DFT results

r²SCAN+DMFT at 600 K with a fixed double counting, paramagnetic gives ordered Zr0.5Ti0.5Mn2 (R3m, rhombohedral) (double counting: fixed, bands: r2scan, kelvin: 600) an Eg (DMFT, paramagnetic) of 0.0 eV, a maximum persistent local moment μ_loc (one Cartesian component, paramagnetic DMFT) of 1.10 μB and a maximum root-mean-square z component of the instantaneous local moment in DMFT of 2.34 μB.

r²SCAN+rVV10 predicts that zinc bromide (I4_1/acd, tetragonal) (300 K) has a force from third-order IFCs as % of that from second-order IFCs at classical thermal displacements of 23, a percentage share of four-phonon interactions in the scattering of heat-conducting phonons of 15 and a percentage of lattice thermal conductivity from wave-like tunnelling of 31.

HSE06 predicts that an aluminum atom occupying a tin lattice site in V2SnSrO8 (C2/c, monoclinic) has a (1-/1+) defect level above the top of the valence band of 1.06 eV and a (1-/1+) defect level below the bottom of the conduction band of 3.79 eV.

r2SCAN gives Fe3CrP4 (Pm, monoclinic) a plasma energy of 1.74 eV, a root-mean-square Fermi velocity of 1.88 ×10⁵ m/s, a figure of merit ρ0λ of 33.8 ×10⁻¹⁶ Ω m², a smallest principal plasma frequency of 1.61 eV, a largest principal plasma frequency of 1.90 eV and a ρλ product along the best axis of 27.8 ×10⁻¹⁶ Ω m².

r²SCAN+rVV10 predicts that Cs2Li12Te7 (P-3) has a shortest Li–Te bond length of 2.72 Å and a shortest Cs–Te bond length of 3.74 Å.

r2SCAN gives La2MgFeC (P4/mmm) a magnitude of CQ(Mg) of 3.30 MHz, a Mg NQR frequency ν_NQR (highest line) of 0.990 MHz, an electric field gradient (EFG) Vzz at iron nuclei of -12.1 ×10²¹ V/m², an asymmetry parameter of the electric field gradient at Fe of 0.00, an electric field gradient (EFG) Vzz at carbon nuclei of -2.54 ×10²¹ V/m² and an asymmetry parameter of the electric field gradient at C of 0.00.

r²SCAN+rVV10 with HSE06 band edges gives the P4/nmm PbClF(001)/P4/nmm BiOI(001) heterointerface a band offset VBM(film) − VBM(substrate) of -0.794 eV and a band offset CBM(film) − CBM(substrate) of 1.48 eV.

r2SCAN gives PtAl (C2/m) a cell volume per atom of 14.6 A^3/atom.

r²SCAN+rVV10 predicts that rhombohedral C60 polymer (carbon) has an incompressibility of 56 GPa. In the lab, C (cubic, Fd-3m) shows a bulk modulus of 442 GPa (298 K).

PET-OMat-S (machine-learned potential) gives MoP2 (C2/m) (-3% biaxial strain in the (001) plane) a lowest ω_opt(Γ) (< 0 if imaginary) of 176.8 cm⁻¹.

HSE06 with spin–orbit coupling gives free holes in ammonium aluminum carbonate hydroxide (Pnma, orthorhombic) a (S²σ/τ)_max at T = 300 K of 7.7 ×10¹⁰ W/(m K² s), a (S²σ/τ)_max at T = 600 K of 10 ×10¹⁰ W/(m K² s) and a (S²σ/τ)_max at T = 900 K of 9.8 ×10¹⁰ W/(m K² s).

HSE12s predicts that InAl3N2As2 (P3m1) has a lowest ω_opt(Γ) (< 0 if imaginary) of 58.55 cm⁻¹.

r2SCAN predicts that SnZnAcH (P3m1, trigonal) has an occupation n_5s per Sn atom of 1.4, a centre of gravity of the occupied Sn 5s states with respect to the top of the valence band of -7.61 eV, an occupation n_5p per Sn atom of 3.4, a centre of gravity of the occupied Sn 5p states with respect to the top of the valence band of -2.19 eV, an occupation n_1s per H atom of 1.2 and a centre of gravity of the occupied H 1s states with respect to the top of the valence band of -4.85 eV.

r²SCAN+rVV10 predicts that Ni2Te2BrCl (Pmm2) has a Fermi-level DOS including spin-orbit effects of 0.34 per eV per atom.

PBEsol gives Nb7As4 (C2/m, monoclinic) a Drude plasma energy of 2.5 eV, an rms Fermi velocity of 0.26 ×10⁶ m/s, a ħω_ln of 17 meV, a root-mean-square phonon energy ħω_2 weighted by electron–phonon coupling of 20 meV, an electron-phonon coupling constant λ times mean square phonon energy of 230 meV² and an energy below which phonons contribute 50% of the EPC constant λ of 16 meV.

r2SCAN predicts that LaY2InO (P4/mmm) (remark: metallic, and in good metals electrons carry most of the heat) has a Wiedemann–Franz estimate of the electron thermal conductivity in PBEsol at 300 K of 28 W/mK, a Pugh's ductility index (B/G) of 1.85, a longitudinal sound velocity of 4.62 km/s, a transverse speed of sound of 2.59 km/s, a mean sound velocity vm of 2.88 km/s, a Debye temperature θD of 300 K and a κ_min of 0.67 W/mK.